With DFT-PBE, we obtain for orthorhombic BaCu2S2 a total magnetic moment per formula unit of 0.00 μB.